Compound	Space group	System	Functional	Remark	Result	measured
KTl₂YCl₆	P2₁/c	-	r²SCAN shifted to the HSE06 gap with spin–orbit coupling	-	threshold energy for direct absorption of 1 per micrometer 4.91 eV; computed E_onset − Eg 0.01 eV; threshold energy for direct absorption of 10 per micrometer 5.08 eV; direct absorption coefficient at 589 nm 0.00 per μm; maximum theoretical PV efficiency for a 0.5-micrometer-thick absorber (direct absorption only) 0.0 %	-
CuSc₄AlTe₈	P-42m	-	DFT-PBEsol	-	direction-averaged hole mass mh (harmonic mean) 0.860 mₑ	-
yttrium monosilicide	P2₁/m	-	DFT-r2SCAN	-	electron occupation of the 4d subshell per yttrium atom 2.2; centroid of the occupied Y 4d PDOS (EF = 0) -2.10 eV; electron occupation of the 3p subshell per silicon atom 3.0; centroid of the occupied Si 3p PDOS (EF = 0) -3.04 eV	-
ScTaNi₂Pt₄	Pmm2	-	DFT-r2SCAN	-	electric field gradient (EFG) Vzz at scandium nuclei 1.20 ×10²¹ V/m²; EFG asymmetry parameter η at the Sc site 0.10; Sc NQCC (absolute value) 6.40 MHz; highest-frequency Sc NQR line 1.37 MHz; electric field gradient (EFG) Vzz at tantalum nuclei 6.66 ×10²¹ V/m²; EFG asymmetry parameter η at the Ta site 0.51	-
zinc aluminum selenide	P-42m	-	DFT-r2SCAN	-	mean atoms-in-molecules (AIM) basin volume for Zn 14.6 Å³; mean atoms-in-molecules (AIM) basin volume for Al 6.4 Å³; mean atoms-in-molecules (AIM) basin volume for Se 35.1 Å³	-
melt-quenched amorphous SiBON (31.8 at.% Si, 4.8 at.% B, 48.9 at.% O and 14.6 at.% N)	-	-	r²SCAN+rVV10	a learned potential made the glass	harmonic heat capacity at 100 K 0.241 J g⁻¹ K⁻¹; harmonic heat capacity at 150 K 0.392 J g⁻¹ K⁻¹; harmonic heat capacity at 200 K 0.524 J g⁻¹ K⁻¹; harmonic heat capacity at 250 K 0.638 J g⁻¹ K⁻¹; harmonic heat capacity at 300 K 0.736 J g⁻¹ K⁻¹; harmonic heat capacity at 400 K 0.887 J g⁻¹ K⁻¹	-
cadmium monoxide	R3m	+1% strain applied along the [0001] axis	B3LYP+SOC	-	computed band gap 1.34 eV	CdO (Fm-3m): optical gap 2.29 eV (polycrystal, direct, Burstein-shifted, electron concentration 0.9 to 1.6e20 cm-3, photocurrent quantum yield spectra)
Ti₂ZnAl₃	R-3m	-	DFT-HSE06	-	Voigt–Reuss–Hill shear modulus 102.8 GPa; Hill-averaged Young's modulus 240.3 GPa; elastic constant C11 255.3 GPa; elastic constant C12 50.45 GPa; elastic constant C13 52.89 GPa; elastic constant C33 265.4 GPa	-
(010)-oriented Hf₃AlN surface	Cmcm	terminated by half a plane of Al over 2 Hf	DFT-r2SCAN	-	average surface stress (fxx + fyy)/2 (positive in tension) 3.0 N/m	-
monazite-type LaAsO4	P21/c	Zr on La's site	the study of a defect in HSE06 (with r²SCAN's lattice and size correction)	-	Zr donor level below the conduction band minimum (HSE06) 2.36 eV; defect acceptor ionization energy EA − EV calculated with HSE06 4.08 eV; HSE06 depth of the defect's deepest level from the nearer band edge 2.36 eV	-
Zr2S3	C2/m	-0.75% uniaxial strain along [100]	DFT-PBEsol	-	power reflection coefficient at 589 nm 30.17 %; RI at 589 nm 1.856; k at 589 nm 1.573; RI at 193 nm 2.228; k at 193 nm 2.041	-
melt-quenched amorphous SnO₂	-	Cu interstitial (Cuᵢ), avg. over sites	DFT-r2SCAN	the same calculation in HSE06 failed its lab check; a learned potential made the glass	trap level Et − Ev (3+/2+) 0.21 eV; trap level Et − Ev (2+/+) 1.71 eV	-
PdAu₂Zn₂	R-3m	-	PET-OMat-S (machine-learned potential)	-	average volume per atom 16.0 Å³ per atom	-
Ca₃MgO₄	Cmmm	Ca vacancy (V_{Ca}), Wyckoff position 2a at (0, 0, 0), chemical potentials most favourable to the defect	r²SCAN with HSE06 band edges	further charges may be stable	ΔHf (EF = E_VBM + Eg/2) -1.04 eV	-
GdTbO₂Br₂	P4mm	-	r²SCAN+rVV10 shifted to the HSE06 gap	-	zero-frequency electronic refractive index 2.00; high-frequency dielectric constant 3.98; RI at 589 nm 2.03; optical birefringence (λ → ∞) 0.086; birefringence (λ = 589 nm) 0.091; Vd 40	-
Hf₃ZnO	Cmcm	-	DFT-r2SCAN	-	second-order elastic constant C11 271 GPa; second-order elastic constant C12 127 GPa; second-order elastic constant C13 108 GPa; second-order elastic constant C22 245 GPa; second-order elastic constant C23 96.9 GPa; second-order elastic constant C33 272 GPa	-